DFT results

At the DFT (PBEsol) level, Pb4Cd2Se3S3 [C2] (remark: doubtful: it relaxed to a cell whose proportions differ from the given one's by over 8%) shows a cell volume of 600.7 Å³, a number of formula units Z of 2 and a volume per atom of 25.03 Å³.
At the r2SCAN meta-GGA level, C$_2$La$_2$Rh$_3$ [P2$_1$/c, no. 14] shows a cell volume (28 atoms) of 499.0 Å³.
According to r2SCAN+rVV10, BrCa$_2$Ga [P2$_1$/m, no. 11] has a cell volume (8 atoms) of 215.0 Å³.
According to GFN1-xTB (tight binding), MoReS$_8$W$_2$ [P3m1, no. 156] (remark: doubtful: it relaxed to a cell whose proportions differ from the given one's by over 8%) has a cell volume of 207.3 Å³ and a number of formula units Z of 1.